Computed values

At the r²SCAN with HSE06 band edges level, an antimony dopant on a tin site in Be₂Sn₂As₃P (C2, no. 5) shows a transition level ε(1+/0) measured from the VBM of 0.96 eV and a donor ionization energy (1+/0) of 0.41 eV.
According to DFT-r2SCAN, Cs₃(B₁₂H₁₂)Br (R3̄m, no. 166) has an optical permittivity ε_opt of 2.86, an ionic permittivity of 2.53, an index of refraction (n) of 1.69, a Δn of 0.003, a below-gap reflectance of 0.066 and an electronic polarizability of 34.5 Å³ per formula unit.
At the DFT-HSE06 level, CsVMoO6 (P3) shows a calculated minimum direct band gap of 4.33 eV and a calculated band-gap energy (incl. SOC) of 4.25 eV.
According to r²SCAN+U, YMnF₇ (P2₁/c, no. 14) has a conduction-band effective mass of 9.00 mₑ.
According to TM, ordered Ga₀.₅Al₀.₅P (P4̄m2, no. 115) (at 1.5 GPa) has a V/N of 19.9 A^3/atom.
According to DFT-r2SCAN, NaRaRhF₆ (P312, no. 149) has a distance to the convex hull of 0.0 meV/atom, a cohesion energy of 4.34 eV per atom, a density of 4.95 g/cm^3 and a formation energy per atom including spin-orbit coupling of -2.873 eV per atom.
According to DFT-r2SCAN, MgY₂Ag (Fm3̄m, no. 225) has an electronic density of states near the Fermi level (within about 0.2 eV) of 0.943 states/eV per atom, a Fermi velocity averaged over the Fermi surface of 3.367 10⁵ m/s, an isotropically averaged Drude plasma energy of 3.929 eV and an orientationally averaged ρλ figure of merit of 13.17 10⁻¹⁶ Ω m².
According to DFT-r2SCAN, elpasolite Cs₂NaScF₆ has a ΔEf of -3.60 eV per atom.
According to DFT-HSE06, Cs₂AcScTe₄ (P2/m, no. 10) has a calculated energy band gap of 1.91 eV.
At the DFT-r2SCAN level, Ce₃CdAlS₇ (P6₃, no. 173) shows a shear modulus G of 26.9 GPa, an E-modulus of 67.7 GPa, a Poisson's ratio of 0.26, a density of 4.71 g/cm^3, a hydrostatic bulk modulus of 43.9 GPa and an AU of 1.4.
According to DFT-r2SCAN, SrCa2Pt2 (Cmc21) has a density of electronic states at εF of 0.20 per eV per atom.
According to DFT-r2SCAN, Si substituting for Au in AuIn2 (Fm-3m) (1 in 8) has a length of lattice vector a of 6.589 Å, an average distance from the dopant site to its 8 nearest neighbors of 2.881 Å and a change in average atomic volume of 0.721 %.
At the DFT-r2SCAN level, Li₂PaRuO₆ (R3̄, no. 148) shows a first-neighbor distance r(Ru–O) of 1.95 Å, a first-neighbor distance r(Li–O) of 1.96 Å and a first-neighbor distance r(Pa–O) of 2.18 Å.
According to r²SCAN+D4, zinc-blende GaSb (F-43m) has a calculated energy band gap of 0.49 eV. Experimentally, GaSb (F-43m) has a band gap of 0.73 eV (zinc blende, 300 K, direct).
According to r²SCAN+rVV10, BaGdCl₅ (C2/c, no. 15) has a shear modulus G of 18 GPa and an E-modulus of 49 GPa.
According to r²SCAN+U, BaMn₂O(PO₄)₂ (C2, no. 5) (at 300 K) has a phonon frequency below which 50% of the heat is carried of 56 cm^-1 and a phonon frequency below which 90% of the heat is carried of 155 cm^-1.
According to r²SCAN+rVV10, TaSi₂(101̄0) [P6₄22] on a BiInO₃(100) [Pna2₁] substrate (remark: this method failed a lab check: work of separation) has an interfacial work of separation of 2.39 J/m^2.
At the DFT-r2SCAN level, CuTa₂Te₄ (Pm, no. 6) shows a V/N of 24.7 A^3/atom.
At the DFT-r2SCAN level, TiVCu4In2 (P4/mmm) shows a density of electronic states at εF of 0.46 per eV per atom.
At the DFT-r2SCAN level, Pr₂MgPd₂ (P4/mbm, no. 127) shows a density of 7.06 g/cm^3, an energy above the lowest-energy combination of other phases of 5 meV/atom and a density of states at the Fermi level of 0.64 per eV per atom.
According to PET-OMAD-S+D3(BJ) (machine-learned potential), Ag₂HfBr₅Cl (Cm, no. 8) has a bulk elastic modulus of 24 GPa.
According to r²SCAN+rVV10 with HSE06 band edges, hydrogen in an interstitial position in BaMg₅Bi₄ (P3̄m1, no. 164) (in the growth that favours it most) has a defect formation energy E^f for a mid-gap Fermi level of 1.65 eV.
At the DFT-r2SCAN level, Pb (lead) (Fm3̄m, no. 225) shows a reflectivity (450 nm) of 71 %, a reflectivity (550 nm) of 71 %, a reflectivity (633 nm) of 68 % and a reflectivity (650 nm) of 67 %.
At the DFT-r2SCAN level, a (112̄0) slab of LaNdAl₂O₆ (R32, no. 155) shows a surface energy σ of 1.60 J/m^2.
At the DFT-r2SCAN level, MnPdRhS₄ (Imma, no. 74) shows a stiffness coefficient c44 of 26.5 GPa, a stiffness coefficient c55 of 24.8 GPa and a stiffness coefficient c66 of 24.6 GPa.
According to DFT-r2SCAN, K₂InPu₃O₁₂ (C2, no. 5) has a Js of 0.18 T.
According to MACE-MPA-0 (machine-learned potential), MgCu₄P₂ (P4₂/mnm, no. 136) has a bulk elastic modulus of 104 GPa.
According to DFT-r2SCAN, Cu2CdSiTeS3 (Pmn21) has a V/N of 21.1 A^3/atom.
At the DFT-r2SCAN level, K₃Ho(PO₄)₂ (P2₁/m, no. 11) shows a bulk elastic modulus of 62 GPa.
According to WC, Hf₃Rh₃Ni₂B (P6̄2m, no. 189) (remark: doubtful: it includes the strain energy of another functional's geometry) has a ΔEf of -0.80 eV per atom.
At the r²SCAN+U+rVV10 shifted to the HSE06 gap level, Cd5MnBr12 (C2/m) shows a refractive index at 589 nm normal to the ab plane of 2.02, a na(589 nm) of 2.05 and an index of refraction for b-polarized light (589 nm) of 2.05.
At the r²SCAN with the coupling to phonons level, NaNb₂CO₂ (P6₃/mmc, no. 194) (spin-orbit: if heavy) shows a Sommerfeld coefficient γ (r2SCAN, SOC-corrected where applicable) of 4.47 mJ/(mol K²).